First-principles data

At the r2SCAN level, CaLaPd<sub>8</sub>B<sub>2</sub> [P6/mmm] shows a ρλ figure of merit along the worst transport axis of 43.0 ×10⁻¹⁶ Ω m².

At the r2SCAN level, SrRuAgP [P4/nmm] shows a ρλ figure of merit along the worst transport axis of 31.0 ×10⁻¹⁶ Ω m².

At the r²SCAN+rVV10 level, LaRhBi<sub>2</sub> [I4/mmm] shows a ρλ figure of merit along the worst transport axis of 37.1 ×10⁻¹⁶ Ω m² and a transport spin polarization P<sub>t</sub> of 18 %.

According to r2SCAN, FeIr2 [P-3m1] has a ρλ figure of merit along the worst transport axis of 12.2 ×10⁻¹⁶ Ω m².

According to r²SCAN+rVV10, BaIrSb<sub>2</sub> [Cmcm] has a ρλ figure of merit along the worst transport axis of 37.1 ×10⁻¹⁶ Ω m².

According to r2SCAN, V<sub>12</sub>AlSn<sub>3</sub> [Pmmm] has a ρλ figure of merit along the worst transport axis of 53.5 ×10⁻¹⁶ Ω m².

At the r2SCAN level, GdPaRu2 [P4/mmm] shows a ρλ figure of merit along the worst transport axis of 18.7 ×10⁻¹⁶ Ω m² and a transport spin polarization P<sub>t</sub> of -4 %.

According to r2SCAN, UNiRuPt [Pmmm] has a ρλ figure of merit along the worst transport axis of 21.5 ×10⁻¹⁶ Ω m² and a transport spin polarization P<sub>t</sub> of -30 %.

At the r2SCAN level, La2Ga5Al3 [Ibam] shows a ρλ figure of merit along the worst transport axis of 30.9 ×10⁻¹⁶ Ω m².

At the r2SCAN level, LaB2C2 [P4/mbm] shows a ρλ figure of merit along the worst transport axis of 27.0 ×10⁻¹⁶ Ω m².

According to r2SCAN, HfTiCu<sub>2</sub>Ge<sub>4</sub> [P4mm] has a ρλ figure of merit along the worst transport axis of 19.5 ×10⁻¹⁶ Ω m².

At the r2SCAN level, YAgIn [P6<sub>3</sub>/mmc] shows a ρλ figure of merit along the worst transport axis of 18.2 ×10⁻¹⁶ Ω m².

At the r2SCAN level, TbRhGe<sub>2</sub> [Immm] shows a ρλ figure of merit along the worst transport axis of 68.8 ×10⁻¹⁶ Ω m².

According to r2SCAN, Ir<sub>3</sub>Cu<sub>2</sub> [R-3m] has a ρλ figure of merit along the worst transport axis of 11.1 ×10⁻¹⁶ Ω m².

According to r2SCAN, Li<sub>2</sub>CoIn<sub>8</sub> [P4/mmm] has a ρλ figure of merit along the worst transport axis of 26.3 ×10⁻¹⁶ Ω m².

At the r²SCAN+rVV10 level, Ba<sub>2</sub>AuZrTe<sub>5</sub> [Cmc2<sub>1</sub>] shows a ρλ figure of merit along the worst transport axis of 174 ×10⁻¹⁶ Ω m².

According to r²SCAN+rVV10, SrCaAu2Bi2 [P-3m1] has a ρλ figure of merit along the worst transport axis of 577 ×10⁻¹⁶ Ω m².

According to r²SCAN+rVV10, Sc5GeBi4 [I4/m] has a ρλ figure of merit along the worst transport axis of 34.3 ×10⁻¹⁶ Ω m².

According to r2SCAN, Ta<sub>4</sub>CrMn<sub>3</sub> [P4/mmm] has a ρλ figure of merit along the worst transport axis of 20.6 ×10⁻¹⁶ Ω m² and a transport spin polarization P<sub>t</sub> of -10 %.

At the r2SCAN level, La2Au2Sn [Immm] shows a ρλ figure of merit along the worst transport axis of 20.6 ×10⁻¹⁶ Ω m².

According to r2SCAN, Ni<sub>2</sub>GaSe<sub>2</sub>S [Cc] has a ρλ figure of merit along the worst transport axis of 814 ×10⁻¹⁶ Ω m².

According to r2SCAN, Mg<sub>2</sub>Pt<sub>5</sub>Si<sub>3</sub> [Cmc2<sub>1</sub>] has a ρλ figure of merit along the worst transport axis of 42.7 ×10⁻¹⁶ Ω m².

According to r²SCAN+rVV10, PdVTe<sub>6</sub> [P-1] has a ρλ figure of merit along the worst transport axis of 55.5 ×10⁻¹⁶ Ω m².

At the r2SCAN level, ScMg<sub>6</sub>Zn<sub>6</sub> [Immm] shows a ρλ figure of merit along the worst transport axis of 24.2 ×10⁻¹⁶ Ω m².